DFT results

We ran r2SCAN+rVV10 on triclinic C₁₆H₁₂F₃NO₄ (P-1, No. 2) and found that its energy of formation is -0.44 eV per atom. When a chemically disordered alloy of Ni₀.₁₂₅Mg₀.₈₇₅TiO₃ (R-3, No. 148) is calculated with HSE06, the computed band gap is 4.65 eV. We ran r²SCAN on tetragonal LaTi₂Rh₂ (I4/mmm, No. 139) and found that its states at the Fermi level is 0.93 per eV per atom. When rhombohedral Ga₂TaNb₂S₆ (R32, No. 155) is calculated with r2SCAN+rVV10, the bulk modulus is 39 GPa. When tetragonal HgGeSb₂ (I-42d, No. 122) is calculated with r2SCAN+rVV10, the shear modulus is 23.5 GPa, the Young's modulus is 61.1 GPa, the Poisson ratio is 0.30, the density is 6.92 g/cm³, the hydrostatic bulk modulus is 50.4 GPa and the universal anisotropy index is 0.70. When chalcopyrite BeGeAs₂ (temperature: 300, grain: 20, mass of: Be, mass: 200.0) is calculated with Boltzmann equation in the hybrid HSE06, with Be's mass set to 200, the share of the lattice thermal conductivity that is tunnelling between modes at 300 K by the Boltzmann equation in HSE06, with one element's mass changed is 0.46 %, the share of the heat-carrying phonons' scattering that is by four-phonon collisions at 300 K by the Boltzmann equation in HSE06, with one element's mass changed is 6.6 %, the free path beyond which half of the heat is carried at 300 K by the Boltzmann equation in HSE06, with one element's mass changed is 688.8 nm, the lattice thermal conductivity along a at 300 K by the Boltzmann equation in HSE06, with one element's mass changed is 24.87 W/(m K), the lattice thermal conductivity along b at 300 K by the Boltzmann equation in HSE06, with one element's mass changed is 24.87 W/(m K) and the lattice thermal conductivity along c at 300 K by the Boltzmann equation in HSE06, with one element's mass changed is 25.53 W/(m K). When the (0001) face of rhombohedral Ca₂Rh₃Sb (R-3m, No. 166) is calculated with r²SCAN, the surface energy is 1.21 J/m². When tetragonal SrNi₂Si₂ (I4/mmm, No. 139) is calculated with r²SCAN, the lowest optical phonon at the zone centre (negative if imaginary) is 118.7 cm⁻¹. When Ca2PdO4 (Cmmm) is calculated with HSE06, the energy of formation is -1.95 eV per atom. When tetragonal BaNdCo₂O₅ (P4/mmm, No. 123) is calculated with r2SCAN+U, the reflectance (450 nm) is 14 %, the reflectance (550 nm) is 14 %, the reflectance (633 nm) is 11 % and the reflectance (650 nm) is 11 %. We ran LDA on rhombohedral H₄PbAsCl₃ (R3, No. 146) and found that its volume is 19.0 Å³ per atom. We ran r²SCAN on orthorhombic Si₂CN₄ (Aea2, No. 41) (-1.2% [100] uniaxial strain) and found that its computed band gap is 4.94 eV. When trigonal Zr₂SnS₂Se₄ (P3m1, No. 156) (-1.2% [11-20] uniaxial strain) is calculated with r2SCAN+D3(BJ) (remark: without LO-TO splitting), the top optical phonon is 331 cm⁻¹. When the Si₃Ge(110) [diamond structure (100)]/AgCl(100) interface is calculated with r2SCAN+rVV10 with HSE06 band edges, the valence offset (film less substrate) is 1.13 eV and the conduction offset (film less substrate) is -0.404 eV. We ran HSE06 on MoWGe4 (Cmmm) and found that its computed band gap is 0.00 eV. We ran r2SCAN+rVV10 on rhombohedral CsTl₃Sn₄S₆ (R3, No. 146) and found that its energy of formation is -0.51 eV per atom. When the amorphous P₀.₈La₀.₂O₂.₃/4H-SiC interface is calculated with dielectric-dependent PBE0 (remark: a learned potential made the glass), the computed insulator gap is 9.03 eV. When MgZnSi2O6 (C2/c) (at 600 K) is calculated with r²SCAN, the median speed (heat carriers along the worst direction) is 2.2 km/s and the median lifetime (heat carriers along the worst direction) is 3.0 ps. We ran r2SCAN with HSE06 band edges on F on S's site in BaCu2GeS4 (P3121) (site 6c at 0.05 0.53 0.05) and found that its transition level above valence band (+1/-1) is 1.29 eV and its transition level below conduction band (+1/-1) is 1.10 eV. We ran r2SCAN + spin-orbit coupling on C15H9ClN4O (P-1) and found that its valence spin splitting is 0.00 meV, its valence spin splitting coefficient α is 0.00 eV Å, its conduction spin splitting is 0.00 meV and its conduction spin splitting coefficient α is 0.00 eV Å. We ran r²SCAN on hexagonal YCo₆Sn₆ (P6/mmm, No. 191) and found that its computed band gap is 0.00 eV. When monoclinic HfFeCu₂ (P2₁, No. 4) is calculated with r²SCAN (remark: the magnetic order is undecided), the largest atomic moment is 2.41 μB, the magnetisation is 0.39 T, the size of the spin polarisation at Fermi level is 14 % and the lead of parallel spins over the best other order is 0.0 meV per magnetic atom. When MoN2F4 (P-1) (+1.6% uniaxial strain along [100]) is calculated with rVV10 (remark: without LO-TO splitting), the top optical phonon is 2320 cm⁻¹. We ran r²SCAN on CuAu-ordered GaAlAs₂ and found that its thermal pressure at 300 K (a) is 1.2 MPa/K, its thermal pressure at 300 K (b) is 1.2 MPa/K and its thermal pressure at 300 K (c) is 1.2 MPa/K. When Li2Ga2SSe3 (C2) is calculated with WC (remark: doubtful: it includes the strain energy of another functional's geometry), the energy of formation is -0.92 eV per atom. When C14H20O4 (P-1) is calculated with r2SCAN+rVV10, the shear modulus is 7.7 GPa, the Young's modulus is 20.0 GPa, the Poisson ratio is 0.30, the density is 1.49 g/cm³, the hydrostatic bulk modulus is 16.5 GPa and the universal anisotropy index is 2.6. We ran r²SCAN on monoclinic BiNbO₄ (C2/c, No. 15) and found that its density is 7.68 g/cm³ and its cohesive energy is 5.61 eV/atom. In the lab, BiNbO4 (phase not stated) shows a density of 7.297 g/cm³ (from XRD lattice parameters). We ran PBEsol on tetragonal Pb₃HgTe₄ (P4/mmm, No. 123) (at 2 GPa) and found that its volume is 30.7 Å³ per atom. When tetragonal Cs₂OsO₂Cl₄ (I4/mmm, No. 139) is calculated with HSE06, the computed band gap is 3.42 eV. When the Cl_O defect in orthorhombic CaY₂O₄ (Cmcm, No. 63) (8f site at (0, 0.27, 0.61), most favorable growth conditions for the defect) is calculated with r2SCAN with HSE06 band edges (remark: further charges may be stable), the formation energy with Fermi level at valence band top (charge +1) is -2.93 eV. We ran r²SCAN on LaYO2(O2) (Cm) and found that its lattice thermal conductivity along a at 600 K by the Boltzmann equation in r2SCAN is 4.42 W/(m K), its lattice thermal conductivity along b at 600 K by the Boltzmann equation in r2SCAN is 4.36 W/(m K), its lattice thermal conductivity along c at 600 K by the Boltzmann equation in r2SCAN is 3.38 W/(m K), its free path beyond which half of the heat is carried at 600 K by the Boltzmann equation in r2SCAN is 14.1 nm, its mean lattice thermal conductivity with one isotope of each element at 600 K by the Boltzmann equation in r2SCAN is 4.07 W/(m K) and its share of the heat-carrying phonons' scattering that is by four-phonon collisions at 600 K by the Boltzmann equation in r2SCAN is 9.2 %. When MnCrO4 (Cmcm) (at 300 K) is calculated with r2SCAN+U, the cubic forces at classical thermal displacements percent of harmonic is 14, the four phonon percent of heat carrying phonons scattering is 7 and the tunnelling percent of conductivity is 4.